Calculated properties

crystal & symmetry & case & method & result \\
\hline
InCr$_4$S$_8$ & F$\bar{4}$3m & - & r²SCAN & net magnetization 0.85 μB/atom \\
Nb5B6 & Cmmm & (111) surface & r²SCAN & E$_{vac}$ − E$_F$ 4.19 eV \\